DFT results

Formula	Space group	Method	Result
Y2CuAl	P4/mmm	r2SCAN	field gradient Vzz (Al) -1.70 ×10²¹ V/m²; field gradient's asymmetry (Al) 0.00; quadrupole coupling size (Al) 6.02 MHz; highest NQR line (Al) 1.81 MHz
Tl2MnBr5	Cm	r²SCAN+U+rVV10 shifted to the HSE06 gap	refractive index at long wavelengths 2.48; electronic permittivity 6.16; refractive index at 589 nm 1.67; birefringence at long wavelengths 0.514; birefringence at 589 nm 0.331; onset of direct absorption at 1 per μm 1.33 eV